Simulation summary

[r2SCAN] Sr2TmTaO6 (space group P21/c): bulk modulus = 156 GPa
[PBEsol] Pt3Al (space group Fm-3m): mean atomic volume = 14.9 Å^3/atom
[r2SCAN+U] MnVF5·2H2O (space group Imma): rms displacement of Mn along the a axis at 298 K = 0.090 Å, root mean square displacement (RMSD) of Mn along the crystallographic b axis at 298 K = 0.102 Å, 298 K rms displacement ⟨u_c²⟩^(1/2) of manganese atoms = 0.111 Å, rms displacement of V along the a axis at 298 K = 0.071 Å, root mean square displacement (RMSD) of V along the crystallographic b axis at 298 K = 0.081 Å, 298 K rms displacement ⟨u_c²⟩^(1/2) of vanadium atoms = 0.096 Å
[r2SCAN] Li2ReI6 (space group P-31m): D_calc = 5.51 g cm⁻³, E_coh per atom = 2.59 eV atom⁻¹
[r2SCAN+U] Sr2MnRhO6 (space group I4/m): DOS(EF) = 0.38 per eV per atom
[r2SCAN + spin-orbit coupling] SrMgNi4 (space group F-43m): magnetization due to electron spin = 0.19 T
[r2SCAN + spin-orbit coupling] Ca3MgSe4 (space group P4/mmm): spin-orbit splitting energy Δ0 of the valence band = 0.40 eV, spin splitting of the valence band = 0.00 meV, linear spin-splitting coefficient for holes = 0.00 eV Å, conduction-band spin splitting Δc = 0.00 meV, spin-splitting coefficient α for conduction electrons = 0.00 eV Å
[HSE06] α-ZnP2 (space group P43212): magnetic moment per atom = 0.00 μB/atom
[evGW@r2SCAN] CI4 (space group I-42m): theoretical bandgap = 3.81 eV
[PBEsol] Sc3Ag3ReSe8 (space group R-3m): magnetic moment per atom = 0.19 μB/atom
[r2SCAN with HSE06 band edges] Sr2CoTaO6 (space group Fm-3m), substitutional La on the Sr site (La_{Sr}) (remark: further charges may be stable): full width at half maximum of the emission band at 300 K for hole capture at charge 0 = 0.60 eV
[r2SCAN] CuAm3GeS7 (space group P63): magnitude of the Cu spin magnetic moment with spin-orbit coupling = 0.14 μB, magnitude of the Am spin magnetic moment with spin-orbit coupling = 5.72 μB, total spin magnetic moment with spin-orbit coupling = 17.51 μB per formula unit
[Boltzmann equation in PET-MAD, on a structure that the potential relaxed and DFT didn't] MgV2O6 (space group C2/m), temperature: 300: fractional contribution of the wave-like channel to κph at T = 300 K from the BTE using a machine-learning potential (MLP) = 12.76 %, proportion of heat-carrying phonon scattering due to 4-phonon interactions at 300 K (Peierls-Boltzmann equation, machine-learning force field) = 10.8 %, phonon mean free path at 50% cumulative lattice thermal conductivity at 300 K (BTE, machine-learning potential) = 4.8 nm, lattice thermal conductivity along the a axis at 300 K from the Boltzmann transport equation with a machine learning interatomic potential = 3.77 W m⁻¹ K⁻¹, MLIP-based phonon thermal conductivity in the b direction at 300 K from Boltzmann transport theory = 6.19 W m⁻¹ K⁻¹, lattice thermal conductivity along [001] at 300 K obtained by solving the BTE with MLIP force constants = 3.84 W m⁻¹ K⁻¹
[r2SCAN+rVV10] CuS2(100) on CaTe(100) (remark: this method failed a lab check: work of separation): separation work = 0.365 J m⁻²
[HSE06 + spin-orbit coupling] Sn2Te5 (space group C2/m), negative charge carriers (e⁻): (S²σ/τ)_max at T = 300 K = 15 ×10¹⁰ W/(m K² s), (S²σ/τ)_max at T = 600 K = 35 ×10¹⁰ W/(m K² s), (S²σ/τ)_max at T = 900 K = 51 ×10¹⁰ W/(m K² s)
[r2SCAN] Co4Ni3Pt (space group Pmma): DOS(EF) (with SOC) = 0.65 per eV per atom, cohesive energy with SOC = 4.71 eV atom⁻¹
[r2SCAN with HSE06 band edges] Al7BN8 (space group Cm), substitutional Zr on the Al site (Zr_{Al}), 4b lattice site, (x, y, z) = (0.34, 0.24, 0.17), growth limit where this defect forms most easily: defect formation enthalpy with the Fermi energy at midgap = 1.43 eV
[r2SCAN+U] Cr(SO4)2 (space group P1): C11 = 75.5 GPa, C12 = 26.6 GPa, C13 = 34.3 GPa, C22 = 74.2 GPa, C23 = 39.3 GPa, C33 = 68.1 GPa
[r2SCAN] Co2HfGe (space group Cmcm), (112) surface: WF = 4.35 eV
[PBEsol] ZrMoZn4 (space group F-43m): lowest Γ-point phonon frequency excluding acoustic modes (imaginary reported as negative) = 99.95 1/cm, λ = 0.189, conduction-electron mean free path at 300 K = 8.199 nm
[r2SCAN + spin-orbit coupling] Mg2TiTa2N6 (space group C2/m) (remark: The undoped crystal's own electrons and holes change the coefficient by 10 μV/K or more up to 10¹⁸ per cm³ at 900 K, and the second set's often at heavier doping and lower temperature too. Those values hang on the gap, and on giving electrons and holes the same relaxation time. r2SCAN usually makes a gap too narrow. HSE06 gives these bands a gap of 1.65 eV): intrinsic thermopower along the most conductive direction at 600 K = -3 μV K⁻¹, intrinsic thermopower along the most conductive direction at 900 K = -18 μV K⁻¹, intrinsic S at T = 600 K along the principal axis with the second-largest σ = 229 μV K⁻¹, intrinsic S at T = 900 K along the principal axis with the second-largest σ = 109 μV K⁻¹, undoped Seebeck coefficient along the third-best conducting direction at 600 K = -452 μV K⁻¹, undoped Seebeck coefficient along the third-best conducting direction at 900 K = -214 μV K⁻¹
[PBEsol] LiRuO3(11-20) (space group R3c), 10.0 Å thick: WF = 5.66 eV
[r2SCAN] LaCuAg2 (space group C2/c): unscreened Drude plasma frequency ħω_p = 3.25 eV, lowest unscreened intraband plasma energy over electric-field directions = 2.80 eV, lowest plasmon energy ħω_pl = 10.03 eV, plasmonic quality factor −ε1/ε2 at 633 nm = 0.08, αs (opaque sample) = 44 %, luminous transmittance of a 10 nm thick film = 31 %
[HSE06] Cs2SrIrO6 (space group Fm-3m): theoretical bandgap = 0.00 eV
[r2SCAN] BaAgIn (space group Pnma): orbital-resolved DOS at EF for Ba 5d (eV⁻¹ per Ba atom) = 0.34, orbital-resolved DOS at EF for Ag 4d (eV⁻¹ per Ag atom) = 0.026, orbital-resolved DOS at EF for In 5s (eV⁻¹ per In atom) = 0.032, orbital-resolved DOS at EF for In 5p (eV⁻¹ per In atom) = 0.40
[r2SCAN] In5Se8 (space group F-43m): G-modulus = 8 GPa, elastic modulus (E) = 24 GPa
[r2SCAN] HoAg2In (space group Fm-3m): G-modulus = 28.1 GPa, elastic modulus (E) = 76.3 GPa, Poisson's ratio = 0.36, D_calc = 9.97 g cm⁻³, B = 88.8 GPa, universal elastic anisotropy index = 2.8
[rev-vdW-DF2] LaPo (space group Fm-3m): bulk modulus = 52 GPa
[r2SCAN+D3(BJ)] SiAsS (space group P-1): mean atomic volume = 23.1 Å^3/atom
[r2SCAN] Sc3RuGe3 (space group C2/m): DOS(EF) = 0.41 per eV per atom
[r2SCAN] PuMn2 (space group R-3m): imaginary part of the interband dielectric function at 0.5 eV = 68, imaginary part of the interband dielectric function at 0.75 eV = 62, imaginary part of the interband dielectric function at 1 eV = 49, imaginary part of the interband dielectric function at 1.25 eV = 44, imaginary part of the interband dielectric function at 1.5 eV = 36, imaginary part of the interband dielectric function at 2 eV = 25
[OFR2] FeSi-type OsSi (space group P213): formation energy per atom = -0.31 eV atom⁻¹; vs measured: formation enthalpy = -65.2 kJ/mol (298 K)